crystal  space group  theory  mh* (Fröhlich model) [m_0]  Fröhlich-model mass m* of conduction electrons [m_0]
YAlO3  Pnma  r²SCAN  2.1  2.1